DFT results

crystal	space group	system	theory	formation energy with Fermi level at valence band top (charge 0) [eV]	formation energy with Fermi level at valence band top (charge -1) [eV]
AlCuHg2Se4	I-4	substitutional Mg impurity at the Al site (Mg_{Al}), at the defect's most favorable μ limit	r²SCAN+rVV10 with HSE06 band edges	1.00	1.02